Simulation summary

Pd4Zn (R-3m) | r2SCAN meta-GGA | Pd 4d PDOS per atom integrated over occupied states 9.4 | band center ε_4d − E_F of occupied Pd states -2.55 eV | Zn 3d PDOS per atom integrated over occupied states 10 | band center ε_3d − E_F of occupied Zn states -7.37 eV